{"compound": "Tl2In2Se3", "space_group": "P2_1/c", "method": "a learned potential, quasi-harmonic to first order, at constant pressure, without any electrons' part, on a structure that the potential relaxed and DFT didn't", "constant-pressure heat capacity at 300 K from a machine-learning potential [J/(mol K)]": 172.9}
{"compound": "Ti3Pb", "space_group": "Pm-3m", "method": "PBEsol+DMFT", "electronic specific heat coefficient Cel/T [mJ/(mol K²)]": 20.192}
{"compound": "Nb2IrTe6", "space_group": "C2/m", "method": "r²SCAN+rVV10", "energy above the ground-state hull [meV per atom]": 88, "cohesive energy (E_coh) [eV atom⁻¹]": 4.43, "Fermi-level density of states [per eV per atom]": 0.48, "bare linear specific-heat coefficient γb [mJ/(mol K²)]": 10.17, "crystal density [g/cm³]": 7.93, "formation energy with SOC [eV atom⁻¹]": -0.404}
{"compound": "Mn23C6", "space_group": "Fm-3m", "system": "at 1.5 GPa", "method": "PBEsol+DMFT", "electronic specific heat coefficient Cel/T [mJ/(mol K²)]": 159.56}
{"compound": "MoBr4", "space_group": "C2/m", "system": "-0.8% uniaxial strain along [001]", "method": "PBEsol+DMFT", "electronic specific heat coefficient Cel/T [mJ/(mol K²)]": 24.295}
{"compound": "ScAgTe2", "space_group": "P-3m1", "method": "GGA-PBEsol", "lowest q = 0 optical phonon frequency ν_opt (minus sign if imaginary) [1/cm]": 68.48, "directionally averaged linear coefficient of thermal expansion (CTE) at 300 K [10⁻⁶/K]": 17.82, "linear thermal expansivity normal to the c-axis at 300 K [10⁻⁶/K]": 16.52, "αc at 300 K [10⁻⁶/K]": 20.43, "Grüneisen parameter at 300 K": 2.097, "Cp at 300 K [J/(mol K)]": 100.24}
{"compound": "Sr2Au4Sn3Sb", "space_group": "P-4m2", "method": "r²SCAN", "energy above the ground-state hull [meV per atom]": 47, "cohesive energy (E_coh) [eV atom⁻¹]": 3.54, "Fermi-level density of states [per eV per atom]": 0.38, "bare linear specific-heat coefficient γb [mJ/(mol K²)]": 8.9, "crystal density [g/cm³]": 9.40, "formation energy with SOC [eV atom⁻¹]": -0.586}
{"compound": "Hf4N", "space_group": "Pm-3m", "method": "GGA-PBEsol", "lowest q = 0 optical phonon frequency ν_opt (minus sign if imaginary) [1/cm]": 119.4, "directionally averaged linear coefficient of thermal expansion (CTE) at 300 K [10⁻⁶/K]": 6.113, "Grüneisen parameter at 300 K": 1.358, "Cp at 300 K [J/(mol K)]": 115.80, "absolute entropy at 298.15 K [J/(mol K)]": 175.10}
{"compound": "manganese bismuth telluride (Bi2MnTe4)", "space_group": "R-3m", "method": "r²SCAN+rVV10, harmonic, at constant volume", "Cv (r2SCAN, harmonic, T = 298 K) [J/(mol K)]": 171.5}
{"compound": "LaAl4", "space_group": "I4/mmm", "method": "r²SCAN+rVV10, harmonic", "band-edge frequency ratio f_upper/f_lower of the first phononic bandgap calculated with r2SCAN (1 if no gap exists)": 1.14, "zero-point energy (ZPE) calculated with r2SCAN [meV per atom]": 39.0, "harmonic vibrational entropy at 298 K from r2SCAN [J/(mol K)]": 147.5}
{"compound": "BaV(PO4)2", "space_group": "C2/m", "method": "r²SCAN+U", "entropy of lattice vibrations at 50 K [J/(mol K)]": 18, "entropy of lattice vibrations at 100 K [J/(mol K)]": 59, "entropy of lattice vibrations at 200 K [J/(mol K)]": 140, "entropy of lattice vibrations at 298 K [J/(mol K)]": 211, "entropy of lattice vibrations at 600 K [J/(mol K)]": 373, "entropy of lattice vibrations at 1000 K [J/(mol K)]": 512}
{"compound": "CeRuGeH2", "space_group": "Cmcm", "method": "r²SCAN", "energy above the ground-state hull [meV per atom]": 5, "cohesive energy (E_coh) [eV atom⁻¹]": 4.39, "Fermi-level density of states [per eV per atom]": 0.49, "bare linear specific-heat coefficient γb [mJ/(mol K²)]": 5.75, "crystal density [g/cm³]": 8.15}
{"compound": "titanium trialuminide (TiAl3)", "space_group": "Fm-3m", "method": "PBEsol+DMFT", "electronic specific heat coefficient Cel/T [mJ/(mol K²)]": 12.532}
{"compound": "MgRhIn3", "space_group": "Cmcm", "method": "r²SCAN", "energy above the ground-state hull [meV per atom]": 126, "cohesive energy (E_coh) [eV atom⁻¹]": 3.11, "Fermi-level density of states [per eV per atom]": 0.37, "bare linear specific-heat coefficient γb [mJ/(mol K²)]": 4.30, "crystal density [g/cm³]": 7.42}
{"compound": "rock-salt yttrium monoselenide (YSe)", "space_group": "Fm-3m", "method": "r²SCAN", "entropy of lattice vibrations at 50 K [J/(mol K)]": 9.8, "entropy of lattice vibrations at 100 K [J/(mol K)]": 29.2, "entropy of lattice vibrations at 200 K [J/(mol K)]": 58.0, "entropy of lattice vibrations at 298 K [J/(mol K)]": 76.8, "entropy of lattice vibrations at 600 K [J/(mol K)]": 110.8, "entropy of lattice vibrations at 1000 K [J/(mol K)]": 136.2}
{"compound": "Ag2CoIrTe4", "space_group": "P2/m", "method": "PBEsol+DMFT", "electronic specific heat coefficient Cel/T [mJ/(mol K²)]": 5.920}